{"compound": "rhombohedral CaClCsS", "space_group": "R3m", "method": "optPBE-vdW", "cell volume (hexagonal axes) [Å³]": 375.8, "number of atoms in the cell": 12, "volume per atom [Å³]": 31.32}
{"compound": "orthorhombic barium hexafluorostannate", "space_group": "Cmme", "method": "SCAN+rVV10", "cell volume [Å³]": 460.3, "number of atoms in the cell": 32, "volume per atom [Å³]": 14.38}
{"compound": "β-nickel oxalate", "method": "PBEsol", "cell volume [Å³]": 134.1, "number of formula units Z": 2}
{"compound": "3R-molybdenum ditelluride", "method": "rVV10", "cell volume (hexagonal axes) [Å³]": 239.8, "number of formula units Z": 3}
{"compound": "rhombohedral GaInSe2", "space_group": "R3m", "method": "PBE+D3(BJ)", "cell volume (hexagonal axes) [Å³]": 321.7, "number of formula units Z": 3}
{"compound": "SrZn7Sc16O32", "space_group": "P-43m", "method": "r²SCANh", "cell volume (Z = 1) [Å³]": 677.0, "volume per atom [Å³]": 12.09}
{"compound": "TaFeGa5", "space_group": "P4/mmm", "method": "rSCAN", "cell volume (Z = 1) [Å³]": 106.0, "volume per atom [Å³]": 15.14}
{"compound": "TiNiPt2Al2", "space_group": "Amm2", "method": "r2SCAN", "cell volume [Å³]": 169.5, "number of atoms in the cell": 12}
{"compound": "rhombohedral As4In5Sb", "space_group": "R3m", "method": "optB88-vdW", "cell volume (hexagonal axes) [Å³]": 924.7, "number of formula units Z": 3}
{"compound": "tetragonal AgInMg2O4", "space_group": "I-42m", "method": "PBEsol", "cell volume [Å³]": 220.3, "number of atoms in the cell": 16}
{"compound": "orthorhombic Br3Cl3Cs2Pb2", "space_group": "Pmmm", "method": "PBEsol", "cell volume [Å³]": 380.3, "number of atoms in the cell": 10}
{"compound": "tetragonal NaO10Ta3Zn2", "space_group": "P4/mmm", "method": "r2SCAN", "cell volume (16 atoms) [Å³]": 221.8}
{"compound": "tetragonal Ir3Mn2Zn", "space_group": "P4/mmm", "method": "PBEsol", "remark": "not the ground state", "cell volume (6 atoms) [Å³]": 76.90}
{"compound": "trigonal CdMgSe3Zn", "space_group": "P3m1", "method": "r²SCANh", "cell volume [Å³]": 154.9, "number of atoms in the cell": 6}
{"compound": "monoclinic Al4Be5Fe2", "space_group": "C2/m", "method": "PBE", "cell volume (Z = 2) [Å³]": 249.1}
{"compound": "B1 yttrium arsenide", "method": "optB86b-vdW", "cell volume [Å³]": 194.2, "number of formula units Z": 4}
{"compound": "Mg5S2Te3", "space_group": "I-4m2", "method": "vdW-DF-C09", "cell volume [Å³]": 580.8, "number of formula units Z": 2, "volume per atom [Å³]": 29.04}
{"compound": "trigonal Al4N3P", "space_group": "P3m1", "method": "PBEsol", "cell volume [Å³]": 99.82, "number of formula units Z": 1}
{"compound": "tetragonal BiO8Sc2Ta", "space_group": "I-4", "method": "PBEsol", "cell volume (24 atoms) [Å³]": 268.9, "volume per atom [Å³]": 11.21}
{"compound": "tetragonal Al2BiP", "space_group": "I-42d", "method": "PET-MAD-S 1.6 (machine-learned potential)", "cell volume (Z = 4) [Å³]": 410.9}
{"compound": "tetragonal Al8La2Ru", "space_group": "P4/mmm", "method": "PBE", "cell volume (11 atoms) [Å³]": 225.4}
{"compound": "Cd3Hg5S4Se4", "space_group": "P3m1", "method": "r2SCAN", "cell volume [Å³]": 440.1, "number of formula units Z": 1}
{"compound": "monoclinic Cs2FeS4Sb", "space_group": "C2", "method": "r²SCAN+rVV10", "cell volume [Å³]": 1088, "number of formula units Z": 4}
{"compound": "tetragonal F4In2Mn", "space_group": "I4/mmm", "method": "r2SCAN", "cell volume [Å³]": 241.2, "number of atoms in the cell": 14, "volume per atom [Å³]": 17.23}